Simulation summary

[r2SCAN] V4Cr3Ir [#123]: energy above the hull (EAH) = 42 meV per atom, E_coh = 4.78 eV atom⁻¹, total DOS at the Fermi energy = 0.33 per eV per atom, unenhanced Sommerfeld coefficient γ = 6.16 mJ/(mol K²), volumetric mass density = 8.85 g/cm³, E_form (SOC) = -0.249 eV atom⁻¹
[r2SCAN] Sr2Ni8P [#38]: energy above the hull (EAH) = 109 meV per atom, E_coh = 4.20 eV atom⁻¹, total DOS at the Fermi energy = 0.65 per eV per atom, unenhanced Sommerfeld coefficient γ = 16.8 mJ/(mol K²), volumetric mass density = 7.00 g/cm³
[r2SCAN] Y2Ga2Se [#166]: energy above the hull (EAH) = 0.0 meV per atom, E_coh = 4.63 eV atom⁻¹, total DOS at the Fermi energy = 0.20 per eV per atom, unenhanced Sommerfeld coefficient γ = 2.35 mJ/(mol K²), volumetric mass density = 5.89 g/cm³
[r2SCAN] FeCo7 [#123]: energy above the hull (EAH) = 48 meV per atom, E_coh = 4.73 eV atom⁻¹, total DOS at the Fermi energy = 0.69 per eV per atom, unenhanced Sommerfeld coefficient γ = 12.96 mJ/(mol K²), volumetric mass density = 8.88 g/cm³
[r2SCAN] La5Mg4Al4 [#87]: energy above the hull (EAH) = 76 meV per atom, E_coh = 3.41 eV atom⁻¹, total DOS at the Fermi energy = 0.70 per eV per atom, unenhanced Sommerfeld coefficient γ = 21.3 mJ/(mol K²), volumetric mass density = 4.12 g/cm³
[r2SCAN] SrMg2Cu4 [#140]: energy above the hull (EAH) = 61 meV per atom, E_coh = 3.02 eV atom⁻¹, total DOS at the Fermi energy = 0.44 per eV per atom, unenhanced Sommerfeld coefficient γ = 7.28 mJ/(mol K²), volumetric mass density = 5.02 g/cm³
[r2SCAN] Pd4CuAl [#12]: energy above the hull (EAH) = 8 meV per atom, E_coh = 4.48 eV atom⁻¹, total DOS at the Fermi energy = 0.32 per eV per atom, unenhanced Sommerfeld coefficient γ = 4.50 mJ/(mol K²), volumetric mass density = 10.19 g/cm³
[r2SCAN] CaPd12Bi3 [#123]: energy above the hull (EAH) = 15 meV per atom, E_coh = 3.95 eV atom⁻¹, total DOS at the Fermi energy = 0.30 per eV per atom, unenhanced Sommerfeld coefficient γ = 11.5 mJ/(mol K²), volumetric mass density = 11.74 g/cm³, E_form (SOC) = -0.271 eV atom⁻¹
[r2SCAN] Co2ZrIn [P63/mmc]: energy above the hull (EAH) = 79 meV per atom, E_coh = 4.61 eV atom⁻¹, total DOS at the Fermi energy = 0.51 per eV per atom, unenhanced Sommerfeld coefficient γ = 4.84 mJ/(mol K²), volumetric mass density = 8.35 g/cm³
[r2SCAN] TaNb2W [#10]: energy above the hull (EAH) = 31 meV per atom, E_coh = 7.22 eV atom⁻¹, total DOS at the Fermi energy = 1.02 per eV per atom, unenhanced Sommerfeld coefficient γ = 9.64 mJ/(mol K²), volumetric mass density = 13.16 g/cm³, E_form (SOC) = -0.019 eV atom⁻¹
[r2SCAN] La2Rh3Ga2 [#63]: energy above the hull (EAH) = 84 meV per atom, E_coh = 5.06 eV atom⁻¹, total DOS at the Fermi energy = 0.47 per eV per atom, unenhanced Sommerfeld coefficient γ = 7.77 mJ/(mol K²), volumetric mass density = 8.53 g/cm³
[r2SCAN] Ti2CrPd9 [#123]: energy above the hull (EAH) = 0.0 meV per atom, E_coh = 4.64 eV atom⁻¹, total DOS at the Fermi energy = 0.65 per eV per atom, unenhanced Sommerfeld coefficient γ = 18.4 mJ/(mol K²), volumetric mass density = 10.33 g/cm³